DFT results

Compound; Space group; Theory; Result
FGdO; P4/nmm, No. 129; r²SCAN; volume of the unit cell (6 atoms) 84.18 Å³
CuAl2-type FeGe2; -; PET-OMat-S (machine-learned potential); "conventional cell volume 174.7 Å³; number of formula units Z 4"
Zr4NiPt3Ge4 (zirconium nickel platinum germanide); Pm, No. 6; PBEsol; unit cell volume (12 atoms) 197.1 Å³
Mo-Co compound Mo2Co; I4/mcm, No. 140; PBEsol; "unit cell volume 163.4 Å³; number of formula units Z 4"
Sc-Ti-Co compound ScTiCo4; F-43m, No. 216; SevenNet-0 (machine-learned potential); unit cell volume (Z = 4) 307.4 Å³
Li3Mn4O7 (lithium manganese oxide); R3, No. 146; r²SCAN; "volume of the conventional unit cell (hexagonal axes) 380.1 Å³; number of formula units Z 3"
MnTi2S6; P-3m1; r²SCAN; volume of the conventional unit cell (9 atoms) 179.1 Å³
ZrV2H4 (zirconium vanadium hydride); I4_1/a, No. 88; r²SCAN; "cell volume 232.1 Å³; number of atoms in the cell 28"
LaAlSe3 (lanthanum aluminum selenide); I-4m2, No. 119; PBEsol; "volume of the unit cell 290.6 Å³; number of formula units Z 2"
LaSF; P4/nmm; r²SCAN+rVV10; cell volume V (Z = 2) 113.2 Å³
Mg3WO6 (magnesium tungsten oxide); P2_1/c, No. 14; PBEsol; "unit cell volume 204.2 Å³; number of formula units Z 2"
Sr2CdBiSb (strontium cadmium bismuth antimonide); Cmc2_1, No. 36; HSE06; "unit-cell volume 694.5 Å³; number of atoms in the cell 20"
YIrSi (yttrium iridium silicide); Pnma, No. 62; PBEsol; unit cell volume (12 atoms) 210.1 Å³
Li3Ag3In2Al4Se12; I-4; r²SCAN+D3(BJ); "unit cell volume (Z = 2) 1173 Å³; volume per atom 24.44 Å³"
La2MnIr4As3; P-4m2; r²SCAN; "unit cell volume 184.9 Å³; number of formula units Z 1"
Sc4Pt2AgZn; R-3m; r²SCAN; unit cell volume (hexagonal axes, 24 atoms) 438.5 Å³